First-principles data

At the r2SCAN with spin–orbit coupling level, hole transport in D023 HfAl3 in I4/mmm (remark: The undoped crystal's own electrons and holes change the coefficient by 10 μV/K or more up to 10²¹ per cm³ at 300 K, up to 10²¹ at 600 K and up to 10²¹ at 900 K, and the second set's often at heavier doping and lower temperature too. Those values, of which some even have their sign reversed, hang on the overlap, and on giving electrons and holes the same relaxation time) shows a Seebeck coefficient at 900 K (doping 1e+21 per cm³) of -3 μV/K.